[vdW-DF2] potassium gallium tin selenide KGaSnSe4 (I222, no. 23): formation enthalpy = -0.69 eV per atom